With DFT-HSE06, we obtain for trigonal ZnGd6Si2S14 (P3, #143) a calculated band gap of 2.94 eV.

Calculations on SrCo2(PO4)2 (P-1) with r2SCAN+U and HSE06 yield a static dielectric constant of 6.7.

With DFT-r2SCAN, we obtain for orthorhombic NiScGe (Pnma, #62) a superconducting gap of 0.023 meV, a London penetration depth of 65 nm, a coherence length of 2700 nm, a Sommerfeld coefficient with phonon enhancement of 4.3 mJ/(K² mol of formula units), a states of both spins at Fermi level of 0.44 per eV per atom and a plasma energy of 3.6 eV.

With HSE06+SOC, we obtain for free carriers (electrons) in monoclinic CdMg2Se3 (Cc, #9) a Seebeck coefficient at 600 K (doping 1e+18 per cm³) of -372 μV/K, a Seebeck coefficient at 600 K (doping 1e+19 per cm³) of -185 μV/K and a Seebeck coefficient at 600 K (doping 1e+20 per cm³) of -58 μV/K.

With DFT-r2SCAN, we obtain for tetragonal Ni12FeCr3 (P4/mmm, #123) a resistivity times mean free path along worst axis of 14.3 ×10⁻¹⁶ Ω m² and a spin polarisation of current of 35 %.

Calculations on orthorhombic Zn2NbZr3 (Cmmm, #65) with DFT-r2SCAN yield a states at the Fermi level of 0.99 per eV per atom.

Calculations on Ta5PtZn2 (P-4m2) with DFT-r2SCAN yield a magnetic moment of 0.00 μB per atom.

With DFT-r2SCAN, we obtain for TiVWMn (F-43m) a site moments (Ti) of -0.10 μB, a site moments (V) of 1.19 μB, a site moments (W) of -0.35 μB and a site moments (Mn) of 1.01 μB.

Calculations on hexagonal AlInO3 (P6_3/mmc, #194) with HSE06 with spin-orbit coupling where it matters, over all directions yield an electron effective mass of 0.30 electron masses.

Calculations on the neutral Pt self-interstitial in tetragonal In3PtMg12 (P4/mmm, #123) (32 atoms per supercell) with DFT-r2SCAN yield a density of states within about 0.4 eV of the Fermi level of 0.375 states/eV per atom.

Calculations on 24R-SiC with DFT-r2SCAN yield a hole mass (in the ab plane) of 1.1 m_e and a hole mass (along c) of 1.8 m_e. In the lab, SiC (4H, P63mc) shows a hole mass of 0.66 m_e (in the basal plane, uppermost valence band, optically detected cyclotron resonance) and a hole mass of 1.75 m_e (along c, uppermost valence band, optically detected cyclotron resonance).

Calculations on tetragonal Au2MnSc (P4/mmm, #123) with DFT-PBEsol (remark: not the ground state) yield a bulk modulus of 97 GPa.